Calculated properties

formula  functional  shortest distance across the interface [Å]  interfacial dipole energy [eV]
P6/mmm AlB2 (0001)/Fm-3m Mg2Sn (111)  r2SCAN+rVV10  2.36  2.21